According to r2SCAN+U, rhombohedral Pu<sub>7</sub>AsCl<sub>12</sub> (#148) has a worst-axis ρ<sub>0λ</sub> of 578 ×10⁻¹⁶ Ω m² and a charge-current spin polarization P<sub>j</sub> of 100 %.